Calculated properties

crystal  space group  method  result
Li₂PdH₄  I4/mmm  GGA-PBEsol  cell volume V 126.5 Å³; number of atoms in the cell 14; volume per atom 9.033 Å³
TaN  P6₃/mmc  r²SCAN  cell volume V 42.36 Å³; number of atoms in the cell 4; volume per atom 10.59 Å³
CdHg₂ZnTe₄  Amm2  GGA-PBEsol  cell volume V 523.0 Å³; number of atoms in the cell 16
CdPtSe2  P-3m1  GGA-PBE  cell volume V (4 atoms) 103.5 Å³
Y₄C₇  P2₁/c  r²SCAN  cell volume V (Z = 2) 318.8 Å³; volume per atom 14.49 Å³
Sn₃BiSbSe₆  P312  HSE  cell volume V (11 atoms) 322.9 Å³
Pd₂AuZn  P4/mmm  PET-MAD-S 1.6 (machine-learned potential)  cell volume V 60.74 Å³; number of atoms in the cell 4
Cs₂RbTaS₂Se₂  P2  PET-OMat-S (machine-learned potential)  cell volume V 631.5 Å³; number of formula units Z 2
MnNi₃  P6₃/mmc  MEAM (force field)  cell volume V 90.64 Å³; number of formula units Z 2
Cu₃InO₆  Cmmm  r²SCAN  cell volume V (20 atoms) 207.4 Å³
B8 AlAs  -  OFR2  cell volume V (4 atoms) 72.03 Å³
AcOBr  P4/nmm  r²SCAN  cell volume V (Z = 2) 141.0 Å³; volume per atom 23.50 Å³
CaGa2S4  Cccm  r²SCAN  cell volume V 621.2 Å³; number of atoms in the cell 28; volume per atom 22.18 Å³
BiInSTe₂  Cm  PBE+D3(BJ)  cell volume V 291.1 Å³; number of atoms in the cell 10
GaAl₂PAs₂  P3m1  r²SCAN  cell volume V (6 atoms) 132.0 Å³
alpha-quartz GeO2  P3121  PBE+D3(BJ)  cell volume V 121.9 Å³; number of formula units Z 3
Sc₂HfAl₂C₃O₂  R3m  r²SCAN  cell volume V (hexagonal axes, 30 atoms) 354.9 Å³
TlCaF₃  Pnma  r²SCAN  cell volume V 346.8 Å³; number of atoms in the cell 20
CdZn₂O₃  Cmc2₁  r²SCAN  cell volume V 315.1 Å³; number of atoms in the cell 24; volume per atom 13.13 Å³
CuSnF₆  P1̄  optB86b-vdW  cell volume V (8 atoms) 104.6 Å³
CuMn₅Te₈  F4̄3m  r²SCAN+rVV10  cell volume V (Z = 4) 1488 Å³; volume per atom 26.58 Å³
TiTaRe₃  Fmm2  r²SCAN  cell volume V 309.2 Å³; number of formula units Z 4
ScInAl₂O₆  P3̄m1  r²SCAN  cell volume V 106.4 Å³; number of atoms in the cell 10; volume per atom 10.64 Å³
Sr2ZrTiO6  I4/m  r²SCAN+D3(BJ)-ATM  cell volume V 256.3 Å³; number of atoms in the cell 20; volume per atom 12.82 Å³